1. tetragonal Li2CaSnS4 in I-42m, No. 121: r²SCAN unit cell volume (Z = 2) 344.6 Å³